DFT results

Task: estimate the hybrid DFT (HSE06) result for KSrZr<sub>2</sub>O<sub>6</sub> [P4/mmm, tetragonal].
Answer: unit cell volume 143.4 Å³ and number of atoms in the cell 10

Q: What does GFN1-xTB (tight binding) give for Sn<sub>3</sub>Si<sub>5</sub> [P3m1, trigonal]?
A: The volume of the conventional unit cell is 205.0 Å³, the number of formula units Z is 1 and the volume per atom is 25.62 Å³.

Task: estimate the GFN1-xTB (tight binding) result for InGaAs<sub>2</sub> [P3m1, trigonal].
Answer: unit cell volume 303.9 Å³ and number of formula units Z 3

Task: estimate the DFT (PBE) result for Na<sub>2</sub>Bi<sub>2</sub>S<sub>3</sub>Se [Imm2, orthorhombic].
Answer: cell volume V (16 atoms) 396.4 Å³

Task: estimate the Stillinger-Weber (force field) result for Hg2Zn2Se2TeS [R3m].
Answer: volume of the unit cell (hexagonal axes) 621.8 Å³, number of formula units Z 3 and volume per atom 25.91 Å³

Q: What does r2SCAN+rVV10 give for AgTcCl6 [R-3]?
A: The unit-cell volume (hexagonal axes, Z = 3) is 535.4 Å³.

Task: estimate the DFT (r2SCAN) result for RbCuMgS<sub>2</sub> [I-4m2, tetragonal].
Answer: cell volume V (Z = 2) 222.3 Å³ and volume per atom 22.23 Å³

Q: What does SevenNet-l3i5 (machine-learned potential) give for SrYO4 [C2/m]?
A: The unit cell volume is 367.8 Å³ and the number of atoms in the cell is 24.

Q: What does DFT (r2SCAN) give for ZrSn<sub>2</sub>O<sub>6</sub> [Cmmm, orthorhombic]?
A: The cell volume V (36 atoms) is 445.3 Å³.

Task: estimate the r2SCAN+U result for Lu<sub>5</sub>Cr<sub>3</sub>O<sub>12</sub> [P2<sub>1</sub>/c, monoclinic].
Answer: unit-cell volume 450.4 Å³ and number of formula units Z 2

Q: What does DFT (r2SCAN) give for Ce<sub>2</sub>N<sub>2</sub>Te [I4/mmm, tetragonal]?
A: The volume of the unit cell (10 atoms) is 204.5 Å³ and the volume per atom is 20.45 Å³.

Q: What does DFT (PBEsol) give for TaNbW<sub>2</sub> [F-43m, cubic]?
A: The conventional cell volume (16 atoms) is 263.5 Å³ and the volume per atom is 16.47 Å³.

Task: estimate the DFT (PBEsol) result for NbZrInAl [P4mm, tetragonal].
Answer: volume of the unit cell 75.01 Å³, number of atoms in the cell 4 and volume per atom 18.75 Å³

Q: What does DFT (r2SCAN) give for TiIrAu [Cmcm, orthorhombic]?
A: The unit cell volume is 189.6 Å³ and the number of atoms in the cell is 12.

Q: What does DFT (r2SCAN) give for Sc<sub>6</sub>Ni<sub>5</sub>Pd [Cmmm, orthorhombic]?
A: The conventional cell volume is 383.8 Å³ and the number of formula units Z is 2.

Q: What does DFT (PBE) give for Ba3HfTi2O9 [Pmm2]?
A: The unit cell volume (Z = 1) is 207.3 Å³.